Simulation summary

We ran DD-RSH-CAM on a Mg antisite on the Ga site in MgGa4O7 [C2/c] (frac. coords [0.12, 0.44, 0.71], Wyckoff symbol 8f) (remark: further charges may be stable) and found that its charge-state transition level (+1/0) under the CBM is 4.54 eV, its charge-state transition level (0/−1) referenced to the VBM is 2.89 eV and its charge-state transition level (0/−1) under the CBM is 3.60 eV.